{"compound": "Hf6Co16Si7", "space_group": "Fm-3m, cubic", "method": "DFT (r2SCAN)", "remark": "metallic, and in good metals electrons carry most of the heat", "bulk-to-shear modulus ratio": 1.61, "longitudinal sound velocity [km/s]": 6.10, "sound velocity vT (shear mode) [km/s]": 3.55, "average sound velocity [km/s]": 3.94, "ΘD [K]": 506, "minimum phonon thermal conductivity [W/mK]": 1.4}